DFT results

With r²SCAN+U, we obtain for NdMnO3 [Pnma] a μ_net without 4f moments of 4 μB per formula unit and a magnetisation excluding the 4f contribution of 0.77 T. Calculations on monoclinic Ba3SrPa2N6 [C2/m] with r2SCAN meta-GGA yield an occupation n_2p per N atom of 4.2 and a mean energy of the filled nitrogen 2p states measured from the valence band edge of -1.78 eV.